r²SCAN+SOC gives Cu8SnGe (space group P422) an atomic volume of 14.1 Å^3/atom. r2SCAN gives Li2In(HPO4)(PO4) (space group P21) an atomic volume of 10.7 Å^3/atom.